First-principles data

With rev-vdW-DF2, we obtain for lutetium bismuth aluminum oxide (LuBiAl<sub>2</sub>O<sub>6</sub>) in P4/mmm a unit cell volume of 103.1 Å³ and a number of formula units Z of 1.
Calculations on GeSi<sub>7</sub> in P-4m2 with r2SCAN meta-GGA yield a unit-cell volume of 163.2 Å³ and a number of atoms in the cell of 8.
Calculations on intermetallic NiAg<sub>4</sub> in I4/m with EAM (force field) yield a conventional cell volume of 161.1 Å³ and a number of formula units Z of 2.
Calculations on intermetallic ThMg<sub>3</sub>Ru<sub>4</sub> in R-3m with r2SCAN meta-GGA yield a cell volume (hexagonal axes) of 393.6 Å³ and a number of formula units Z of 3.
Calculations on CsLiRu2As2 in P4mm with r2SCAN+rVV10 yield a unit cell volume of 141.9 Å³ and a number of formula units Z of 1.
With r2SCAN meta-GGA, we obtain for ZrSiO4 in I41/amd a volume of the unit cell (Z = 4) of 262.7 Å³.
Calculations on BaGeO<sub>2</sub>Te in Ima2 with r2SCAN+rVV10 yield a unit cell volume of 488.6 Å³, a number of atoms in the cell of 20 and a volume per atom of 24.43 Å³.
Calculations on Na<sub>3</sub>Si<sub>3</sub>N<sub>5</sub> in Cm with HSE06 hybrid DFT yield a conventional cell volume (Z = 4) of 504.2 Å³ and a volume per atom of 11.46 Å³.